## LiZn2GaAl [I-4m2, #119]
r2SCAN+SOC results
cell volume: 173.4 Å³
number of atoms in the cell: 10

## Co2PdPtNi5 [P1, #1]
PET-OMat-S (machine-learned potential) results
conventional cell volume: 107.3 Å³
number of atoms in the cell: 9

## NbRh [P4/mmm, #123]
PET-MAD-S 1.6 (machine-learned potential) results
unit-cell volume (Z = 1): 31.33 Å³

## RbNaZn2P2 [P-3m1]
HSE06 results
volume of the unit cell: 139.6 Å³
number of formula units Z: 1